According to PET-OMat-S (machine-learned potential), NiCo4 (No. 71) has a Voigt–Reuss–Hill shear modulus of 95.96 GPa, an E_VRH of 242.2 GPa, a Voigt-Reuss-Hill Poisson ratio ν_VRH of 0.262, a longitudinal sound velocity vl (polycrystalline) of 5.743 km/s, a polycrystalline transverse sound velocity of 3.260 km/s and a Debye characteristic temperature from elastic data of 487.8 K.
According to PET-MAD-S 1.6+D3(BJ) (machine-learned potential), InTe (No. 12) has a Voigt–Reuss–Hill shear modulus of 12.92 GPa, an E_VRH of 33.10 GPa and a Voigt-Reuss-Hill Poisson ratio ν_VRH of 0.281.
According to MACE-MPA-0 (machine-learned potential), In2RuMg6 (No. 189) has a Voigt–Reuss–Hill shear modulus of 20.47 GPa, an E_VRH of 53.32 GPa, an elastic stiffness constant C11 of 91.99 GPa, an elastic stiffness constant C12 of 35.22 GPa, an elastic stiffness constant C13 of 26.93 GPa and an elastic stiffness constant C33 of 56.95 GPa.
At the PET-OMAD-S (machine-learned potential) level, SnPb7S6Se2 (No. 12) shows a Voigt–Reuss–Hill shear modulus of 25.14 GPa, an E_VRH of 65.00 GPa, a Voigt-Reuss-Hill Poisson ratio ν_VRH of 0.293, a longitudinal sound velocity vl (polycrystalline) of 3.354 km/s, a polycrystalline transverse sound velocity of 1.815 km/s and a Debye characteristic temperature from elastic data of 203.3 K.